First-principles data

Within PBE, Ru2 Si2 Sm1 (I4/mmm) is found to have a heat of formation of -0.9 eV per atom. CoMnO3 (R-3) was studied in r²SCAN, where its heat of formation equals -1.7 eV per atom. Pb2TiReO6 (I4/m) was studied in r²SCAN, where its heat of formation equals -2.0 eV per atom. Within MACE-MPA-0 (machine-learned potential), TaNb4N5 (Amm2) is found to have a heat of formation of -1.1 eV per atom. Within HSE06, N1 O1 Ta1 (Pca21) is found to have a heat of formation of -2.0 eV per atom. Within PBEsol, B3As2Sb (P3m1) is found to have a heat of formation of 0.2 eV per atom. Ir3 Pa3 Sb4 (I-43d) was studied in r²SCAN, where its heat of formation equals -0.9 eV per atom. Within PET-OMat-S (machine-learned potential), Bi1 H3 (Pm-3m) is found to have a heat of formation of 0.5 eV per atom. BaAl2ThO6 (P4/mmm) was studied in r²SCAN, where its heat of formation equals -3.5 eV per atom. B4 Mg1 Mo1 (P6/mmm) was studied in r²SCAN, where its heat of formation equals -0.3 eV per atom. I3 Lu3 S1 Se2 (Pmmn) was studied in PBE, where its heat of formation equals -1.7 eV per atom. Within r²SCAN, Cu1 Ge2 Li1 Mn1 (P4/nmm) is found to have a heat of formation of -0.1 eV per atom. Within PBEsol, TiRhCoAl (P4mm) is found to have a heat of formation of -0.7 eV per atom. Within r²SCAN, As1 Ba2 F2 Mn2 Sb1 (P4/nmm) is found to have a heat of formation of -2.1 eV per atom. Within r2SCAN+rVV10, ZnBeGe2N4 (Pmn21) is found to have a heat of formation of -0.6 eV per atom. Cu4 Mg1 Y1 (F-43m) was studied in r²SCAN, where its heat of formation equals -0.2 eV per atom. Within r²SCAN, Cu1 Li1 O2 (C2/m) is found to have a heat of formation of -1.3 eV per atom. Within r2SCAN+rVV10, TlBa2NbO6 (R-3) is found to have a heat of formation of -2.7 eV per atom. ThTeSe (Pnma) was studied in r2SCAN+rVV10, where its heat of formation equals -1.8 eV per atom. Rb1 Te2 Y1 (P63/mmc) was studied in HSE06, where its heat of formation equals -1.6 eV per atom. In5 S8 Sn3 Ta4 (P3m1) was studied in r2SCAN+rVV10, where its heat of formation equals -0.8 eV per atom. Within r²SCAN, Li1 Mo1 O3 (Im-3) is found to have a heat of formation of -2.2 eV per atom. Within r2SCAN+rVV10, Cu2ZnGeS4 (Pc) is found to have a heat of formation of -0.6 eV per atom. Within optB86b-vdW, Ge1 Se4 Zn2 (I-42m) is found to have a heat of formation of -0.5 eV per atom.